Simulation summary

tetragonal K2BaCeF8 in I-4m2, No. 119; r2SCAN shifted to the HSE06 gap; optical absorption edge at 1 μm⁻¹ (direct transitions only) 4.84 eV; calculated offset of the absorption onset above the band gap 0.05 eV; optical absorption edge at 10 μm⁻¹ (direct transitions only) 5.01 eV; direct optical absorption coefficient α at λ = 589 nm 0.00 per μm; ideal PCE at 0.5 μm absorber thickness (direct transitions only) 0.0 %
triclinic AgRhF6 in P-1, No. 2; HSE06; max abs(m) in Rh atomic spheres 0.63 μB; max abs(m) in Ag atomic spheres 0.62 μB; max abs(m) in F atomic spheres 0.10 μB
1L-Mo0.75W0.25Te2/1L-HfSe2; r2SCAN+rVV10 with HSE06 band edges (remark: this method failed a lab check: barrier for holes); VBO (HfSe2 − Mo0.75W0.25Te2) -0.797 eV
monoclinic Pr2IrAg in P2_1/m, No. 11; r²SCAN; density 9.30 g/cm^3; energy above the lowest-energy combination of other phases -25 meV atom⁻¹; electronic DOS g(EF) 0.65 per eV per atom
tetragonal Zr2Cu2Sn in P4/mbm, No. 127; r²SCAN; reflectivity at 450 nm 50 %; reflectivity at 550 nm 49 %; reflectivity at 633 nm 51 %; reflectivity at 650 nm 52 %
SrMg2La in P4/mmm; PBEsol; basal-plane ρλ 17.92 10⁻¹⁶ Ω m²; bulk resistivity × MFP, c direction 32.37 10⁻¹⁶ Ω m²; isotropic Poisson ratio (VRH) 0.233
Fe2VAl in P-3m1, neutral Fe vacancy, Fe-rich; r²SCAN; energy of formation 1.14 eV
monoclinic CsTlZn2Cl6 in C2/c, No. 15; r2SCAN+rVV10; number of 5p electrons per cesium atom in filled states 6.0; barycentre of the filled part of the Cs 5p band referenced to the valence band edge Ev -6.73 eV; number of 6s electrons per thallium atom in filled states 2.0; barycentre of the filled part of the Tl 6s band referenced to the valence band edge Ev -2.79 eV; number of 6p electrons per thallium atom in filled states 0.7; number of 3d electrons per zinc atom in filled states 10
ZrO2 in Pca21, N on O's site, site 4a at 0.13 0.43 0.36, in the growth that favours it most; r2SCAN with HSE06 band edges (remark: further charges may be stable); charge-state +3 formation energy (EF at the VB maximum) -2.88 eV; charge-state +2 formation energy (EF at the VB maximum) -1.37 eV; charge-state +1 formation energy (EF at the VB maximum) 0.41 eV; charge-state 0 formation energy (EF at the VB maximum) 2.09 eV; charge-state -1 formation energy (EF at the VB maximum) 4.29 eV
Mg3ZnO4 in Pm-3m; ensemble Monte Carlo (on r2SCAN's valleys corrected by HSE06) (remark: still rising where the simulation ends); peak electron drift velocity 2.63 10⁷ cm/s
rhombohedral Ca2LaAg2Al7 in R-3m, No. 166; r²SCAN; elastic shear modulus 49.1 GPa; Young modulus 120 GPa; ν 0.23; density 4.21 g/cm^3; incompressibility K 73.6 GPa; Ranganathan–Ostoja-Starzewski anisotropy index 0.03
orthorhombic AgPdSbSe3 in P2_12_12_1, No. 19; r2SCAN+rVV10; ratio of bulk to shear moduli (K/G) 3.06; P-wave velocity VP 2.82 km/s; sound velocity vT (shear mode) 1.34 km/s; mean sound velocity vm 1.51 km/s; Debye temperature θD 157 K; amorphous limit of the lattice thermal conductivity 0.37 W/(m K)
hexagonal Cr2AlC(0001) on a monoclinic LuTaO4(010) substrate; r2SCAN+rVV10; closest atomic contact across the interface 1.91 Å; interface dipole Δ 0.32 eV
tetragonal CoNiCu in P4/nmm, No. 129; PBEsol+DMFT; largest local d moment surviving at long times in the paramagnet 0.866 μB; maximum instantaneous local moment of a d shell 1.631 μB; mass enhancement m*/m 2.227
RbK4Ag3F12 in Im-3; HSE06; calculated band gap in one spin channel 4.28 eV
Y3CuSnS7 in P63, neutral Sn vacancy, Sn-rich; r²SCAN; energy of formation 3.36 eV
orthorhombic Li5VCl8 in Cmmm, No. 65; r2SCAN+U; energy separation to the next valence band of the same spin 0.00 eV
hexagonal GdCl3; r²SCAN; magnetic polarization J 0.83 T; vs expt.: saturation magnetisation = 0.845 T (extrapolated to 0 K)
α-YSF in P4/nmm, No. 129, temp. 300 K; r²SCAN; cubic anharmonicity of the forces at classical thermal amplitudes as a percentage of the harmonic term 14; Γ_4ph as a percentage of Γ_total for heat-carrying phonons 6; 100 × κC/(κP + κC) 5
hexagonal Co6ZnGaSn4 in P6/mmm, No. 191; PBEsol+DMFT; largest local d moment surviving at long times in the paramagnet 0.493 μB; maximum instantaneous local moment of a d shell 1.421 μB; mass enhancement m*/m 1.878
tetragonal ZnFe2F6 in P4_2/mnm, No. 136; r2SCAN+U and HSE06; high-frequency relative permittivity 2.36; ionic permittivity 4.64; index of refraction (n) 1.54; n_max − n_min 0.017; normal-incidence reflectance below the band gap 0.045; clamped-ion polarisability 8.03 Å³ per formula unit
monoclinic Ba2TiSe4 in P2_1/m, No. 11; r2SCAN+rVV10; electron band mass 1.90 m0
orthorhombic Rb2CrTiS4 in Fddd, No. 70; r2SCAN+rVV10; Cr magnetic moment 2.98 μB; Ti magnetic moment 0.35 μB
hexagonal YHfAl6 in P-6m2, No. 187; PBEsol; lowest optical phonon frequency at Γ (imaginary shown as negative) 107.9 cm-1; phonon resistivity ρph perpendicular to c at T = 300 K 96.68 μΩ·cm; phonon-induced electrical resistivity in the c direction at 300 K 38.68 μΩ·cm; λe-ph 0.451; 300 K electron mean free path 5.903 nm